{"formula": "Sn2PbSeTe2", "sg": "P3m1", "xc": "DFT (PBE)", "unit-cell volume (6 atoms) [Å³]": 193.5, "volume per atom [Å³]": 32.26}
{"formula": "Ge3C", "sg": "P6_3mc", "xc": "PET-OMat-S (machine-learned potential)", "unit cell volume (8 atoms) [Å³]": 140.9}
{"formula": "La4SbAs2Te", "sg": "P2/m", "xc": "r2SCAN meta-GGA", "volume of the conventional unit cell [Å³]": 257.1, "number of formula units Z": 1, "volume per atom [Å³]": 32.14}
{"formula": "Zn5CdTe5Se", "sg": "Cm", "xc": "Stillinger-Weber (force field)", "conventional cell volume [Å³]": 677.3, "number of formula units Z": 2}
{"formula": "Pb3SSe2", "sg": "P-3m1", "xc": "DFT (PBEsol)", "unit cell volume [Å³]": 147.8, "number of formula units Z": 1}
{"formula": "Y4CoTe", "sg": "Pnma", "xc": "r2SCAN+rVV10", "volume of the conventional unit cell (24 atoms) [Å³]": 621.8, "volume per atom [Å³]": 25.91}
{"formula": "PbCdI3", "sg": "P-3m1", "xc": "r2SCAN+rVV10", "unit cell volume (Z = 2) [Å³]": 403.5}
{"formula": "Lu7Ru2Te2", "sg": "Imm2", "xc": "r2SCAN meta-GGA", "cell volume (Z = 2) [Å³]": 545.6, "volume per atom [Å³]": 24.80}
{"formula": "HgIn4Sb4Se", "sg": "Cm", "xc": "optPBE-vdW", "cell volume (20 atoms) [Å³]": 720.5, "volume per atom [Å³]": 36.03}
{"formula": "double perovskite Ba2MnWO6", "xc": "r2SCAN+U", "cell volume [Å³]": 556.0, "number of atoms in the cell": 40}
{"formula": "Sr3Si4", "sg": "C2/c", "xc": "r2SCAN meta-GGA", "unit cell volume [Å³]": 714.6, "number of formula units Z": 4}
{"formula": "SnSSe", "sg": "P-3m1", "xc": "rVV10", "unit cell volume [Å³]": 152.0, "number of atoms in the cell": 6}
{"formula": "AgGaS2", "sg": "C222", "xc": "r2SCAN meta-GGA", "volume of the unit cell [Å³]": 515.8, "number of atoms in the cell": 24}
{"formula": "In2Bi2Se5", "sg": "P-3m1", "xc": "DFT-LDA", "unit-cell volume (Z = 1) [Å³]": 229.5}
{"formula": "Ta4C2N", "sg": "P6_3/mmc", "xc": "r2SCAN+rVV10", "cell volume (14 atoms) [Å³]": 170.9}
{"formula": "Hf2ZnAl", "sg": "Amm2", "xc": "r2SCAN meta-GGA", "conventional cell volume [Å³]": 147.9, "number of formula units Z": 2, "volume per atom [Å³]": 18.49}
{"formula": "Ti2CoAl3", "sg": "P4mm", "xc": "r2SCAN meta-GGA", "unit cell volume (6 atoms) [Å³]": 87.22, "volume per atom [Å³]": 14.54}
{"formula": "Cs4Cl3F", "sg": "Cmmm", "xc": "r2SCAN+rVV10", "volume of the unit cell [Å³]": 599.4, "number of atoms in the cell": 16}
{"formula": "La3Pd20Si6", "sg": "Fm-3m", "xc": "r2SCAN meta-GGA", "cell volume [Å³]": 1888, "number of formula units Z": 4}
{"formula": "B1 InN", "xc": "DFT (PBEsol)", "cell volume [Å³]": 100.6, "number of atoms in the cell": 8}
{"formula": "ScInGaAlO6", "sg": "Cm", "xc": "r2SCAN+D3(BJ)-ATM", "unit-cell volume [Å³]": 218.2, "number of atoms in the cell": 20, "volume per atom [Å³]": 10.91}
{"formula": "MgAuB4", "sg": "P6/mmm", "xc": "HSE06 hybrid DFT", "volume of the conventional unit cell [Å³]": 59.59, "number of formula units Z": 1, "volume per atom [Å³]": 9.931}
{"formula": "ReB2", "sg": "P63/mmc", "xc": "r2SCAN meta-GGA", "unit-cell volume [Å³]": 109.1, "number of atoms in the cell": 12}
{"formula": "Ir2I5Br", "sg": "Cm", "xc": "DFT-LDA", "volume of the unit cell [Å³]": 482.5, "number of formula units Z": 2}
{"formula": "ScLa2InO6", "sg": "R3", "xc": "DFT (PBEsol)", "cell volume (hexagonal axes) [Å³]": 411.0, "number of formula units Z": 3}
{"formula": "Cu2BeGeTe4", "sg": "I-4", "xc": "HSE06+D3", "volume of the conventional unit cell (16 atoms) [Å³]": 390.4}
{"formula": "Cd3Nd", "sg": "Fm-3m", "xc": "HSE12", "remark": "not the ground state", "unit-cell volume (Z = 4) [Å³]": 408.4}
{"formula": "CdZnGe", "sg": "Cmcm", "xc": "HSE06 hybrid DFT", "remark": "doubtful: it relaxed to a cell whose proportions differ from the given one's by over 8%", "volume of the unit cell [Å³]": 254.2, "number of formula units Z": 4}
{"formula": "Na2Mg2Si2O7", "sg": "P-31m", "xc": "B1WC", "volume of the conventional unit cell [Å³]": 137.6, "number of atoms in the cell": 13}
{"formula": "YAu4Sn", "sg": "P4/mmm", "xc": "DFT (PBEsol)", "cell volume [Å³]": 119.3, "number of formula units Z": 1}
{"formula": "Ti5CuP3", "sg": "Amm2", "xc": "DFT (PBEsol)", "volume of the conventional unit cell [Å³]": 247.3, "number of atoms in the cell": 18}
{"formula": "Sr7In3O2", "sg": "Cmmm", "xc": "r2SCAN meta-GGA", "conventional cell volume (24 atoms) [Å³]": 685.2, "volume per atom [Å³]": 28.55}